Calculated properties

## C2CrTi (P63/mmc)
DFT (r2SCAN) results
unit cell volume (8 atoms): 72.80 Å³

## half-Heusler TiIrSb (F-43m)
WC results
unit cell volume (Z = 4): 229.0 Å³

## LaFeAl4Ge2 (R-3m)
SevenNet-l3i5 (machine-learned potential) results
unit cell volume (hexagonal axes): 481.8 Å³
number of atoms in the cell: 24

## TiNiCu (I4mm)
DFT (PBEsol) results
unit cell volume (Z = 2): 74.67 Å³